Computed values

Calculations on TiIr5Si(001) (space group P4/mmm, tetragonal) with r²SCAN yield a work function of 5.10 eV. With r²SCAN, we obtain for the (10-4) surface of Sc6Co2H (space group P21/c) (no spin) a work function of 3.52 eV.